| Formula | Symmetry | Case | Functional | Remark | Result |
|---|---|---|---|---|---|
| monoclinic GeP | - | - | r2SCAN+rVV10 | - | bulk modulus 34 GPa |
| tetragonal AgPd2W | #123 | (001) plane strained biaxially by +1.5% | r²SCAN | - | lattice constant a 2.839 Å; lattice constant c 7.819 Å; density 13.29 g/cm³; mean distance to the nearest neighbour 2.757 Å; shortest distance from Ag to its first shell of neighbours 2.839 Å; longest distance from Ag to its first shell of neighbours 2.876 Å |
| monoclinic K2Na2O13Sm4Ta2 | #15 | - | r2SCAN shifted to the HSE06 gap | 4f levels left out | onset of direct absorption at 1 per μm 5.96 eV; calculated onset above band gap 0.39 eV; onset of direct absorption at 10 per μm 6.25 eV; direct absorption at 589 nm 0.00 per μm; efficiency of an ideal solar cell 0.5 μm thick by direct absorption 0.0 % |
| orthorhombic B3C2La2 | #65 | - | r²SCAN | - | formation energy -0.47 eV/atom |
| orthorhombic Pt3Sb2 | #72 | - | r²SCAN | - | electrons per atom (filled shells, Pt 5d) 9.1; band centre from the Fermi level (filled shells, Pt 5d) -3.53 eV; electrons per atom (filled shells, Sb 5s) 1.7; band centre from the Fermi level (filled shells, Sb 5s) -9.92 eV; electrons per atom (filled shells, Sb 5p) 3.2; band centre from the Fermi level (filled shells, Sb 5p) -4.54 eV |
| tetragonal HfPd6Zn | #123 | +1.5% (001) biaxial strain, out-of-plane dimension fixed | PBEsol | - | lowest optical phonon at the zone centre (negative if imaginary) 98.55 cm⁻¹ |
| SrCa2ScSe4 | P2/m | - | r2SCAN+rVV10 | - | states at the Fermi level 0.34 per eV per atom |
| hexagonal BiK2Na | #194 | (0001) plane strained biaxially by -1% | HSE06 | - | lowest optical phonon at the zone centre (negative if imaginary) 32.69 cm⁻¹ |
| monoclinic Cd3STe4Zn2 | #8 | - | Stillinger-Weber (force field) | - | lowest optical phonon at the zone centre (negative if imaginary) 57.51 cm⁻¹ |
| TiNbB4 | P6/mmm | - | r²SCAN | - | unscreened plasma energy of free electrons 6.78 eV; least unscreened plasma energy over polarisations 6.70 eV; lowest plasmon 23.32 eV; plasmonic quality −ε1/ε2 at 633 nm 0.35; sunlight absorbed by an opaque piece 37 %; daylight through a 10 nm film 30 % |
| trigonal CGeSn6 | #156 | (0001) plane strained biaxially by +2.4% | PBEsol | - | lowest optical phonon at the zone centre (negative if imaginary) 24.91 cm⁻¹ |
| Ba5Mg | P-62m | - | HSE06 | - | bulk modulus 8 GPa |
| SrLaAgS2Te | Cmcm | - | r2SCAN+SOC | - | calculated widest gap near the Fermi level 1.395 eV; calculated gap between filled and empty levels 1.395 eV |
| orthorhombic Ca2S4Zr | #55 | - | r²SCAN | - | rms displacement at 298 K (S, a) 0.092 Å; rms displacement at 298 K (S, b) 0.098 Å; rms displacement at 298 K (S, c) 0.087 Å |
| Y2AgSi2 | P4/mbm | - | r²SCAN | - | states at the Fermi level 0.50 per eV per atom |
| cubic TaN(100)/rhombohedral LiNbO3(11-20) | - | - | r2SCAN+rVV10 | this method failed a lab check: work of separation | work of separation 2.06 J/m² |
| tetragonal Ga6TiZr | #123 | - | r²SCAN | - | resistivity times mean free path along worst axis 9.51 ×10⁻¹⁶ Ω m² |
| orthorhombic Bi2CuSbSe5 | #36 | - | r²SCAN | - | r2SCAN gap without the coupling 0.45 eV |
| Hg2Ni2SF6 | Fd-3m | - | r2SCAN+U | - | net magnetic moment 0.00 μB/atom |
| amorphous Ti66Ta19Hf15 oxide | - | - | r2SCAN with HSE06's shift | a learned potential made the glass | calculated Tauc gap 4.190 eV; refractive index at 633 nm 2.297 |
| tetragonal Ag4BrClI2 | #121 | - | r2SCAN+rVV10 | - | electrons per atom (filled shells, Cl 3p) 5.6; band centre from the valence band top (filled shells, Cl 3p) -3.28 eV |
| monoclinic CIY (0 0 1) | #12 | terminated by I over Y | r2SCAN+rVV10 | - | work function 4.42 eV |
| monoclinic Ba2InSn (1 0 0) | #11 | terminated by In over Ba, from the bulk band edges | r²SCAN | - | surface ionization energy 3.17 eV |
| orthorhombic F6PbZr | #67 | - | r²SCAN | has imaginary modes; without LO-TO splitting | highest zone-center phonon frequency 558 cm-1 |
| orthorhombic GaMg2Si | #38 | -2.25% strain along [100], no Poisson relaxation | SevenNet-l3i5 (machine-learned potential) | - | lowest optical phonon at the zone centre (negative if imaginary) 91.25 cm⁻¹ |
| orthorhombic SiTa2Zr | #63 | - | r²SCAN | - | mean interband ε2 from 800 to 2500 nm 38 |
| Hf2MoRu | P4/mmm | - | r²SCAN | - | bulk modulus 188 GPa |
| cubic HfIrLiSi | #216 | - | MS2 | - | volume 14.4 Å³/atom |
| 4H-SiC | P63mc | Ge on Si's site next to Sc on Si's site | HSE06 | - | binding energy (positive if they attract) (Ge_Si(0) + Sc_Si(0) → Ge_Si–Sc_Si(0)) -0.05 eV; binding energy (positive if they attract) (Ge_Si(0) + Sc_Si(-1) → Ge_Si–Sc_Si(-1)) -0.07 eV |
| tetragonal GeRu2Sc | #123 | - | r²SCAN | - | shear modulus 87.5 GPa; Young's modulus 229 GPa; Poisson ratio 0.31; density 9.10 g/cm³; hydrostatic bulk modulus 199 GPa; universal anisotropy index 0.22 |
| trigonal HgO | #154 | +2.4% uniaxial deformation along [0001] | HSE06+D3 | - | energy relative to the unstrained cell 1.477 meV/atom; uniaxial stress, positive in tension 1.302 GPa |
| monoclinic C4H4CuN2O4Re | #14 | - | r2SCAN+rVV10 shifted to the HSE06 gap | - | refractive index at 589 nm (at 11° from c) 1.99; refractive index at 589 nm (along b) 2.05; refractive index at 589 nm (at 47° from a) 2.43 |